First-principles data

crystal, space group, theory, highest phonon frequency calculated with r2SCAN [cm-1], softest cell-doubling zone-boundary phonon in r2SCAN (imaginary frequencies given as negative) [cm-1], edge wavenumber ratio ν_high/ν_low for the first gap in the r2SCAN lattice vibration spectrum (1 in the absence of a gap), RMS displacement of Au along one axis at 0 K (r2SCAN) [Å], r2SCAN Au-projected mean phonon frequency ⟨ω⟩ [cm-1], average force constant of the Au atoms from the r2SCAN meta-GGA [N/m]
Hf₂Au, I4/mmm, "r²SCAN, harmonic", 169, 31, 1, 0.03888, 63, 53